| compound | space group | case | method | lowest zone-center optical phonon frequency (negative if imaginary) [cm^-1] |
|---|---|---|---|---|
| SiO2 (silica) | C2 | (010)-plane biaxial strain: -2.4%, cell clamped out of plane | non-SCC DFTB (tight binding) | 48.49 |
| Pb4CGe3 | P-4m2 | (001) biaxial strain, ε = +1.5% | GGA-PBEsol | 24.40 |
| ThCr2Si2-type SrCo2Si2 | - | (001)-plane biaxial strain: +1%, cell clamped out of plane | MACE-MPA-0 (machine-learned potential) | 138.3 |
| MnFeAgAl3 | I4/mmm | - | PET-OMat-S (machine-learned potential) | 38.65 |